Computed values

[r2SCAN meta-GGA] intermetallic K2NiZn6 in P321, trigonal: spin polarization P of the electric current (P < 0 for minority spin) = 0.00 %, highest Drude plasma frequency along any direction = 4.83 eV, ρλ figure of merit = 21.2 10⁻¹⁶ Ω m², ρλ along the best axis = 14.5 10⁻¹⁶ Ω m², Fermi velocity (RMS average) = 6.20 10⁵ m/s
[r2SCAN+rVV10] Lu2PSe in P63/mmc, hexagonal: spin polarization P of the electric current (P < 0 for minority spin) = 0.00 %, Fermi velocity (RMS average) = 6.41 10⁵ m/s, minimum plasma frequency over all directions = 1.43 eV, ρλ figure of merit = 19.1 10⁻¹⁶ Ω m², ρλ along the best axis = 13.4 10⁻¹⁶ Ω m², highest ρλ among the transport axes = 136.3 10⁻¹⁶ Ω m²
[r2SCAN meta-GGA] RaAl4 in I4/mmm: spin polarization P of the electric current (P < 0 for minority spin) = 0.00 %, minimum plasma frequency over all directions = 2.03 eV, highest Drude plasma frequency along any direction = 4.11 eV, ρλ figure of merit = 29.8 10⁻¹⁶ Ω m², ρλ along the best axis = 22.8 10⁻¹⁶ Ω m², highest ρλ among the transport axes = 78.0 10⁻¹⁶ Ω m²
[r2SCAN meta-GGA] BaTaO3 (barium tantalum oxide) in Pm-3m, cubic: spin polarization P of the electric current (P < 0 for minority spin) = 0.00 %, minimum plasma frequency over all directions = 4.89 eV, highest Drude plasma frequency along any direction = 4.89 eV, ρλ figure of merit = 15.1 10⁻¹⁶ Ω m², ρλ along the best axis = 15.1 10⁻¹⁶ Ω m², highest ρλ among the transport axes = 15.1 10⁻¹⁶ Ω m²
[r2SCAN meta-GGA] intermetallic SrNiSn in P21/c, monoclinic: spin polarization P of the electric current (P < 0 for minority spin) = 0.00 %, minimum plasma frequency over all directions = 1.56 eV, highest Drude plasma frequency along any direction = 2.68 eV, ρλ figure of merit = 42.6 10⁻¹⁶ Ω m², ρλ along the best axis = 30.0 10⁻¹⁶ Ω m², highest ρλ among the transport axes = 74.9 10⁻¹⁶ Ω m²
[r2SCAN meta-GGA] intermetallic Tm2NiSn6 in Cmmm, orthorhombic: spin polarization P of the electric current (P < 0 for minority spin) = 0.00 %, minimum plasma frequency over all directions = 2.76 eV, highest Drude plasma frequency along any direction = 5.58 eV, ρλ figure of merit = 19.3 10⁻¹⁶ Ω m², ρλ along the best axis = 13.4 10⁻¹⁶ Ω m², highest ρλ among the transport axes = 45.8 10⁻¹⁶ Ω m²
[r2SCAN meta-GGA] Ag5B3 (silver boride) in I4/mcm, tetragonal: spin polarization P of the electric current (P < 0 for minority spin) = 0.00 %, minimum plasma frequency over all directions = 2.77 eV, highest Drude plasma frequency along any direction = 3.57 eV, ρλ figure of merit = 27.6 10⁻¹⁶ Ω m², ρλ along the best axis = 23.1 10⁻¹⁶ Ω m², highest ρλ among the transport axes = 45.1 10⁻¹⁶ Ω m²
[r2SCAN meta-GGA] LiCa2N8 (lithium calcium nitride) in P4/mmm, tetragonal: spin polarization P of the electric current (P < 0 for minority spin) = 0.00 %, minimum plasma frequency over all directions = 2.14 eV, highest Drude plasma frequency along any direction = 4.49 eV, ρλ figure of merit = 13.7 10⁻¹⁶ Ω m², ρλ along the best axis = 10.5 10⁻¹⁶ Ω m², highest ρλ among the transport axes = 36.7 10⁻¹⁶ Ω m²